r2SCAN gives the (112̄0) facet of rhombohedral MgLa₂VO₆ in R3̄, No. 148 (11.1 Å thick) (remark: doubtful: the result may have an error that comes from the set-up or the analysis) a max. atomic spin moment ms of 0.814 μB. r²SCAN+rVV10 predicts that HfS2 on Bi2Te2Se has an adhesion energy of 13.67 meV/Å^2, an interlayer distance of 3.478 angstrom and an interface dipole Δ of 0.096 eV. r2SCAN gives triclinic Sc₄Ti₃O₁₂ in P1, No. 1 an αe of 4.02, an electron polaron binding energy of 347 meV and a mean polar LO phonon energy of 81 meV. r²SCAN+rVV10 gives Sc2In3UTe6 in C2/m a tellurium 5p density of states at the Fermi energy per eV per tellurium atom of 0.007. r2SCAN gives HfTaCo in Fmmm an optical reflectivity R at 450 nm of 52 %, an optical reflectivity R at 550 nm of 57 %, an optical reflectivity R at 633 nm of 61 % and an optical reflectivity R at 650 nm of 62 %. r2SCAN predicts that MoSi2-type Ti2Pd in I4/mmm has a λ of 0.30, a percentage of the electron-phonon coupling constant λ from the three lowest branches of 56 %, a superconducting transition temperature of 0.00 K, an anisotropic superconducting transition temperature of 0.00 K, an electronic specific heat coefficient γ including electron-phonon enhancement of 5.2 mJ/(K² mol of formula units) and an electronic density of states N(EF) for both spin directions of 0.57 per eV per atom. r2SCAN gives CrB-type PrGa a real part of the dielectric function at 633 nm of 4.0 and an imaginary part of the dielectric function at 633 nm of 14. HSE06 predicts that trigonal NiTiTeO₆ in P3̄1c, No. 163 has a largest sphere-integrated Ni moment magnitude of 1.77 μB. r2SCAN predicts that the 99Ru Mössbauer spectrum of K2Ru(NO)(NO2)2Cl3 in P21/m has a Ru IS vs. Ru metal of -0.24 mm/s, a Mössbauer quadrupole coupling of ruthenium of 0.24 mm/s, an EFG Vzz (Ru) of 3.06 ×10²¹ V/m² and an EFG asymmetry parameter η at the Ru site of 0.17. r2SCAN gives ScPd8Sn2 in Immm a real part of the dielectric function at 633 nm of -4.4 and an imaginary part of the dielectric function at 633 nm of 20. r2SCAN predicts that trigonal Ba₃Si₆O₉N₄ in P3, No. 143 (calculated at 300 K) has a phonon frequency at 50% of cumulative κ_lat (grain size 100 nm) of 63 1/cm and a phonon frequency at 90% of cumulative κ_lat (grain size 100 nm) of 450 1/cm. r²SCAN+rVV10 gives rhombohedral K₃Sc₃NpTe₈ in R3̄m, No. 166 an EFG Vzz (K) of -1.05 ×10²¹ V/m², an EFG asymmetry parameter η at the K site of 0.50, a magnitude of CQ(K) of 1.53 MHz, a highest ν_NQR(K) of 0.797 MHz, an EFG Vzz (Sc) of -0.39 ×10²¹ V/m² and an EFG asymmetry parameter η at the Sc site of 0.05. r2SCAN predicts that the (001) facet of orthorhombic CaAu in Cmcm, No. 63 (top layer CaAu, then CaAu) has a surface energy γ of 0.8 J m-2. PET-MAD-S 1.6 (machine-learned potential) gives triclinic ordered Ir₂Te₁.₂₅S₁.₇₅ in P1, No. 1 ((001) biaxial strain, ε = -1.2%) a volume per atom of 19 Å³ per atom. r²SCAN+rVV10 gives glassy Hf–Ti–Ta–Zr–O (17.2 at.% Hf, 6.1 at.% Ti, 5.8 at.% Ta, 3.2 at.% Zr and 67.6 at.% O) (remark: a learned potential made the glass) a κ_min (Cahill-Pohl, 300 K) of 0.91 W/(m K), a high-temperature limit of the Cahill-Pohl minimum thermal conductivity of 1.0 W/(m K), a longitudinal sound speed cL of 4.81 km/s and a shear wave speed of 2.46 km/s. r²SCAN+rVV10 predicts that monoclinic Rb₃AcBr₆ in P2₁/c, No. 14 has a Rb 4p electron count per atom (filled states) of 6.0, a Rb 4p-band center vs. VBM (occupied states) of -8.78 eV, an Ac 6d electron count per atom (filled states) of 1.6, an Ac 5f electron count per atom (filled states) of 0.4, an Ac 5f-band center vs. VBM (occupied states) of -0.46 eV and a Br 4p electron count per atom (filled states) of 5.6. r²SCAN+rVV10 with HSE06 band edges predicts that R-3m Ti5Al2C3(0001) on Pna21 MgSiN2(010) (remark: this method failed a lab check: a barrier's change between two metals on one substrate) has a ΦBn of 2.31 eV and a ΦBp of 3.28 eV. HSEsol gives HfAsO4F in C2/m a calculated VBM–CBM gap of 6.6 eV. HSE06+SOC gives conduction-band electrons in α-P₃N₅ in C2/c, No. 15 a Seebeck coefficient α for a doping density of 1e+18/cm³ at 600 K of -686 μV/K, a Seebeck coefficient α for a doping density of 1e+19/cm³ at 600 K of -488 μV/K and a Seebeck coefficient α for a doping density of 1e+20/cm³ at 600 K of -291 μV/K. r2SCAN gives triclinic Gd₅Y₁₁O₂₄ in P1, No. 1 a net spin moment of 0.2 μB/atom. r2SCAN predicts that monoclinic BaMgIn in C2/m, No. 12 has a real part of the dielectric function at 633 nm of -1.5 and an imaginary part of the dielectric function at 633 nm of 19. r²SCAN+U predicts that murdochite-type Ni₆MnO₈ in Fm3̄m, No. 225 has a single-crystal elastic constant C11 of 328 GPa, a single-crystal elastic constant C12 of 113 GPa and a single-crystal elastic constant C44 of 88.6 GPa. r²SCAN with HSE06 band edges predicts that F on S's site in Er2HfS5 in Pnma (site 8d at 0.1 0.04 0.66) (remark: 4f levels left out) has an E(+/0) - E_VBM of 2.05 eV and an E_CBM - E(+/0) of 0.03 eV. r2SCAN predicts that orthorhombic ScAg₃ in Pmmn, No. 59 has a single-crystal elastic constant C11 of 176 GPa, a single-crystal elastic constant C12 of 64.9 GPa, a single-crystal elastic constant C13 of 59.6 GPa, a single-crystal elastic constant C22 of 139 GPa, a single-crystal elastic constant C23 of 83.0 GPa and a single-crystal elastic constant C33 of 165 GPa. r²SCAN+U predicts that rhombohedral Ni₂ScTaO₆ in R3, No. 146 has a volume per atom of 11 Å³ per atom. r²SCAN+rVV10 gives amorphous Ge40Se60 (remark: a learned potential made the glass; this method failed its lab check; its conductivities tend to be low) a thermal conductivity at 100 K from Allen-Feldman theory of 0.157 W/(m K), a thermal conductivity at 150 K from Allen-Feldman theory of 0.169 W/(m K), a thermal conductivity at 200 K from Allen-Feldman theory of 0.174 W/(m K), a thermal conductivity at 250 K from Allen-Feldman theory of 0.177 W/(m K), a thermal conductivity at 400 K from Allen-Feldman theory of 0.180 W/(m K) and a thermal conductivity at 500 K from Allen-Feldman theory of 0.180 W/(m K). r2SCAN predicts that the (310) facet of tetragonal Zr₄NbTe₄ in I4/m, No. 87 (top layer Te, then Zr, Te and Zr) has a displacement of surface tellurium atoms away from the middle of the slab of -0.01 angstrom. r2SCAN gives the (100) facet of c-Zr₃N₄ a surface energy γ of 2.1 J m-2. r²SCAN+rVV10 predicts that Tl2H2Se in C2/m has a distance to the convex hull of 65 meV atom⁻¹, a crystal binding energy relative to isolated atoms of 2.61 eV per atom, a calculated density of 5.75 g/cc and an E_form (SOC) of -0.151 eV per atom. r²SCAN+rVV10 gives glassy In–Ge–Mg–O (23 at.% In, 9.1 at.% Ge, 7.5 at.% Mg and 60.3 at.% O) (remark: a learned potential made the glass) a vibrational specific heat (harmonic, T = 100 K) of 0.183 kJ/(kg K), a vibrational specific heat (harmonic, T = 150 K) of 0.271 kJ/(kg K), a vibrational specific heat (harmonic, T = 200 K) of 0.339 kJ/(kg K), a vibrational specific heat (harmonic, T = 250 K) of 0.390 kJ/(kg K), a vibrational specific heat (harmonic, T = 300 K) of 0.427 kJ/(kg K) and a vibrational specific heat (harmonic, T = 400 K) of 0.475 kJ/(kg K). r²SCAN+rVV10+SOC gives monoclinic C₁₀H₁₀F₆BrN₂P in C2/m, No. 12 (remark: doubtful) a harmonic mean of the directional hole effective masses of 2.396 m0. r²SCAN with HSE06 band edges predicts that the O self-interstitial in triclinic ordered Hf₀.₈₇₅Zr₀.₁₂₅O₂ in P1̄, No. 2 (in the growth regime where the defect forms most readily) has a defect formation energy at the valence band maximum (q = +2) of 1.33 eV, a defect formation energy at the valence band maximum (q = +1) of 1.85 eV, a defect formation energy at the valence band maximum (q = 0) of 2.85 eV, a defect formation energy at the valence band maximum (q = -1) of 5.39 eV and a defect formation energy at the valence band maximum (q = -2) of 7.38 eV.